Computed values

crystal; symmetry; functional; result
K2EuSiSe5; P21/c; PBE+D3; "cell volume V 988.2 Å³; number of atoms in the cell 36"
ordered Cd₀.₂₅Zn₀.₇₅Se; No. 215; DFT (PBEsol); "cell volume V 190.1 Å³; number of atoms in the cell 8"
RbO; No. 71; r2SCAN meta-GGA; "cell volume V 176.9 Å³; number of atoms in the cell 8"
W₄Al₂CN; No. 164; DFT (PBEsol); cell volume V (Z = 1) 102.4 Å³
Hf₅MoFe₄; No. 123; r2SCAN meta-GGA; "cell volume V 158.5 Å³; number of formula units Z 1; volume per atom 15.85 Å³"
Ga₅AsSb₄; No. 44; DFT (PBE); "cell volume V 573.7 Å³; number of formula units Z 2; volume per atom 28.69 Å³"
CuBeF4; P21/c; r2SCAN+rVV10; "cell volume V 267.8 Å³; number of formula units Z 4"
Ca2CdI6; P-31m; HSE06+D3; "cell volume V 365.9 Å³; number of formula units Z 1"
EuSe2; I4/mcm; DFT (PBE); cell volume V (Z = 4) 313.3 Å³
YTlPbI6; P312; HSE06 hybrid DFT; "cell volume V 430.0 Å³; number of atoms in the cell 9"
RhRu2Al3; P-3m1; DFT (PBE); cell volume V (6 atoms) 81.02 Å³
orthorhombic indium monosulfide; -; r2SCAN+rVV10; "cell volume V 189.4 Å³; number of formula units Z 4; volume per atom 23.67 Å³"
Mg₆P₃Br₂Cl; No. 155; DFT (PBE); "cell volume V (hexagonal axes) 908.5 Å³; number of formula units Z 3"
PtIr₃Ge₂; No. 187; N12; cell volume V (Z = 1) 86.40 Å³
magnetoplumbite-type CA6; -; r2SCAN0; cell volume V (Z = 2) 573.4 Å³
BeZnPb₂As₄; No. 121; MACE-MPA-0 (machine-learned potential); "cell volume V (16 atoms) 407.3 Å³; volume per atom 25.45 Å³"
CsCl-type ruthenium monosilicide; -; r2SCAN+SOC; "cell volume V 24.82 Å³; number of atoms in the cell 2"
silicon diselenide (SiSe₂); No. 146; r2SCAN meta-GGA; "cell volume V (hexagonal axes) 790.0 Å³; number of formula units Z 9"
lutetium oxyfluoride (LuOF); No. 166; r2SCAN meta-GGA; cell volume V (hexagonal axes, Z = 6) 222.8 Å³
double perovskite Ba₂ZnOsO₆; -; DFT (PBE); cell volume V (40 atoms) 547.4 Å³
InGa₂Sb₃; No. 146; DFT (PBEsol); cell volume V (hexagonal axes, 36 atoms) 1098 Å³
CuAsSe4; C2/m; DFT (PBEsol); "cell volume V 231.5 Å³; number of formula units Z 2; volume per atom 19.30 Å³"
CaAcHg₂; No. 225; r2SCAN meta-GGA; cell volume V (16 atoms) 479.8 Å³
LaYLu₂O₆; No. 164; DFT (PBE); "cell volume V 157.1 Å³; number of formula units Z 1"